First-principles data

TaNbC2 (Imm2) was studied in GGA-PBE, where its volume of the unit cell (8 atoms) equals 92.88 Å³.

C15 NbCr2 was studied in r2SCAN+rVV10, where its conventional cell volume equals 328.3 Å³ and its number of formula units Z equals 8.

Within PET-OMAD-S (machine-learned potential), Li2 O3 Si1 (Cmc2_1) is found to have a cell volume of 235.5 Å³, a number of atoms in the cell of 24 and a volume per atom of 9.812 Å³.

Ba1 O3 Os1 (Pm-3m) was studied in r²SCAN, where its volume of the conventional unit cell equals 65.30 Å³, its number of atoms in the cell equals 5 and its volume per atom equals 13.06 Å³.

Within r²SCAN, Ta3 V1 (Pm) is found to have a unit cell volume of 959.8 Å³ and a number of formula units Z of 14.

Within r²SCAN, Li1 Mg2 Pt5 (I4/mmm) is found to have a unit cell volume (16 atoms) of 238.4 Å³.

Cr3VO6 (R32) was studied in r2SCAN+U+rVV10, where its conventional cell volume (hexagonal axes) equals 585.6 Å³ and its number of atoms in the cell equals 60.

Pb4 Zn1 (Ccce) was studied in GGA-PBE, where its unit-cell volume equals 605.7 Å³ and its number of atoms in the cell equals 20.

Within r²SCAN, Fe3 Ni4 (I4/mmm) is found to have a unit cell volume of 156.7 Å³, a number of formula units Z of 2 and a volume per atom of 11.19 Å³.

Cd2 Cu6 Mg2 Pd1 Pt1 (R3m) was studied in PET-OMat-S (machine-learned potential), where its unit cell volume (hexagonal axes, 36 atoms) equals 550.5 Å³ and its volume per atom equals 15.29 Å³.

Within GGA-PBEsol, Al1 As4 In3 (Fmm2) is found to have a conventional cell volume of 853.5 Å³ and a number of formula units Z of 4.

double perovskite Sr2CuOsO6 was studied in r²SCAN, where its volume of the conventional unit cell (20 atoms) equals 245.4 Å³.